Calculated properties

- Ca6Sn2O (Fm-3m): r2SCAN B_0 44 GPa
- HgAs2 (P-3m1): r2SCAN+rVV10 B_0 27 GPa
- Sr3Al2MoO9 (P-3m1): r2SCAN B_0 175 GPa
- K2NiF4-type distrontium ruthenate: revPBE B_0 122 GPa